Calculated properties

hybrid DFT (HSE06) predicts that UOsGa5 (P4/mmm) has a magnetic moment per formula unit of 0.01 μB. DFT-PBEsol gives trigonal Ti₃MoGa₂ (P-3m1, No. 164) a magnetic moment per formula unit of 0.00 μB. r2SCAN+rVV10 gives tetragonal TiYAl₂O₆ (P4/mmm, No. 123) (remark: another spin order may be lower) a magnetic moment per formula unit of 1.0 μB. AM05 predicts that orthorhombic FeCoNiPt (Pmmm, No. 47) has a magnetic moment per formula unit of 5.56 μB. DFT (r2SCAN) predicts that rhombohedral Na₄BaO₃ (R-3, No. 148) has a magnetic moment per formula unit of 0.00 μB. r2SCAN+SOC predicts that CrFe2Al (F-43m) has a magnetic moment per formula unit of 7.54 μB. mBEEF gives tetragonal YCo₂SiSb (I4mm, No. 107) (remark: another spin order may be lower) a magnetic moment per formula unit of 1.43 μB. r2SCAN+U+rVV10 predicts that monoclinic AgFe₂OCl₅ (Cm, No. 8) has a magnetic moment per formula unit of 0.00 μB. hybrid DFT (HSE06) gives rhombohedral SiBrF₃ (R3m, No. 160) a magnetic moment per formula unit of 0.00 μB. DFT-PBE predicts that orthorhombic CaFeOS (Pmmm, No. 47) (remark: another spin order may be lower) has a magnetic moment per formula unit of 3.16 μB. r2SCAN+rVV10 gives rhombohedral K₄Pt₃ (R-3m, No. 166) a magnetic moment per formula unit of 0.00 μB. DFT (r2SCAN) predicts that SnVN2F2 (Pm) (remark: another spin order may be lower) has a magnetic moment per formula unit of 1.00 μB. r2SCAN+U gives inverse trirutile V₂WO₆ a magnetic moment per formula unit of 0.00 μB. optB86b-vdW gives monoclinic H₅O₂I (C2/m, No. 12) a magnetic moment per formula unit of 0.00 μB. DFT (LDA) gives hexagonal CuNiS₂ (P-6m2, No. 187) a magnetic moment per formula unit of 0.00 μB. hybrid DFT (HSE06) predicts that orthorhombic NaNb₃O₆ (Immm, No. 71) has a magnetic moment per formula unit of 0.00 μB. DFT (r2SCAN) predicts that orthorhombic Zn₂MoO₅ (P2₁2₁2₁, No. 19) has a magnetic moment per formula unit of 0.00 μB. r2SCAN+rVV10 predicts that rhombohedral InGaSe₃ (R3m, No. 160) has a magnetic moment per formula unit of 0.00 μB. DFT (r2SCAN) predicts that ScNbAl2 (I4/mmm) has a magnetic moment per formula unit of 0.00 μB. r2SCAN+rVV10 gives hexagonal ThAu₂ (P6/mmm, No. 191) a magnetic moment per formula unit of 0.00 μB. DFT (r2SCAN) gives orthorhombic Sr₂ReO₃N (Immm, No. 71) a magnetic moment per formula unit of 0.00 μB. PBEsol+SOC predicts that tetragonal Fe₃Co₂ (I4/mmm, No. 139) has a magnetic moment per formula unit of 10.95 μB. r2SCAN+rVV10 predicts that monoclinic CuMnO₂ (C2/m, No. 12) (remark: in its own antiferromagnetic order) has a magnetic moment per formula unit of 0.00 μB. r2SCAN+rVV10 gives tetragonal Mg₂Ti₂O₅Cl₂ (I4/mmm, No. 139) a magnetic moment per formula unit of 0.00 μB. DFT-PBE predicts that orthorhombic La₅Zn₁₄ (Cmmm, No. 65) has a magnetic moment per formula unit of 0.00 μB. DFT-PBEsol predicts that orthorhombic In₂CrTeO₈ (Cmmm, No. 65) (remark: other calculations of this phase find no net moment) has a magnetic moment per formula unit of 2.00 μB. TM predicts that tetragonal Lu₂Mn₂O₃Se₂ (I4/mmm, No. 139) (remark: not the ground state) has a magnetic moment per formula unit of 7.38 μB. DFT (r2SCAN) predicts that tetragonal NaHfTaWO₈ (I-4, No. 82) has a magnetic moment per formula unit of 0.00 μB. DFT-PBE predicts that rock-salt SnTe (Fm-3m) has a magnetic moment per formula unit of 0.00 μB. DFT (r2SCAN) predicts that LaScTeSe2 (Pnma) has a magnetic moment per formula unit of 0.00 μB. DFT (r2SCAN) gives AcPtAl (Pnma) a magnetic moment per formula unit of 0.00 μB. DFT (r2SCAN) predicts that tetragonal LuIr₂Ge₂ (P4/nmm, No. 129) has a magnetic moment per formula unit of 0.00 μB.